Computed values

Q: What does r2SCAN meta-GGA give for Y5Sn3Se (P63/mcm)?
A: The nearest neighbours (Y–Se) is 2.85 Å and the nearest neighbours (Y–Sn) is 3.16 Å.

Task: estimate the r2SCAN meta-GGA result for EuIrGe3 (I4mm, tetragonal).
Answer: nearest neighbours (Ir–Ge) 2.38 Å and nearest neighbours (Eu–Ge) 3.24 Å

Q: What does r2SCAN+rVV10 give for GeSbTe3 (R-3, rhombohedral)?
A: The nearest neighbours (Ge–Ge) is 2.40 Å, the nearest neighbours (Ge–Te) is 2.60 Å and the nearest neighbours (Sb–Te) is 3.10 Å.

Task: estimate the r2SCAN meta-GGA result for Ti3CoN (Cmcm).
Answer: nearest neighbours (Ti–N) 2.08 Å and nearest neighbours (Ti–Co) 2.46 Å

Q: What does r2SCAN+rVV10 give for CePuH2I4 (P-6m2, hexagonal)?
A: The nearest neighbours (Ce–H) is 2.38 Å, the nearest neighbours (Pu–H) is 2.38 Å, the nearest neighbours (Pu–I) is 3.19 Å and the nearest neighbours (Ce–I) is 3.23 Å.

Q: What does r2SCAN meta-GGA give for NbAg4Zn5 (P4/mmm, tetragonal)?
A: The nearest neighbours (Ag–Zn) is 2.75 Å and the nearest neighbours (Nb–Zn) is 2.82 Å.

Q: What does r2SCAN meta-GGA give for MnRh4Ge2 (R-3m, rhombohedral)?
A: The nearest neighbours (Rh–Ge) is 2.47 Å and the nearest neighbours (Mn–Rh) is 2.55 Å.

Task: estimate the r2SCAN meta-GGA result for SrBiO2Cl (Cmcm, orthorhombic).
Answer: nearest neighbours (Bi–O) 2.19 Å, nearest neighbours (Sr–O) 2.49 Å and nearest neighbours (Sr–Cl) 3.27 Å

Q: What does r2SCAN meta-GGA give for SrCaNF (R3m, rhombohedral)?
A: The nearest neighbours (Ca–N) is 2.42 Å, the nearest neighbours (Sr–N) is 2.54 Å and the nearest neighbours (Ca–F) is 2.65 Å.

Q: What does r2SCAN meta-GGA give for Mn3Fe2SiC (Cmcm, orthorhombic)?
A: The nearest neighbours (Fe–C) is 2.00 Å, the nearest neighbours (Mn–C) is 2.08 Å, the nearest neighbours (Fe–Si) is 2.32 Å and the nearest neighbours (Mn–Fe) is 2.49 Å.

Q: What does r2SCAN+rVV10 give for Ba2SrPd4Bi3 (P-4m2)?
A: The nearest neighbours (Pd–Bi) is 2.71 Å, the nearest neighbours (Sr–Pd) is 2.92 Å and the nearest neighbours (Ba–Pd) is 3.53 Å.

Q: What does r2SCAN+U give for Rb2LaCeO4 (P2/m)?
A: The nearest neighbours (Ce–O) is 2.43 Å, the nearest neighbours (La–O) is 2.46 Å and the nearest neighbours (Rb–O) is 2.97 Å.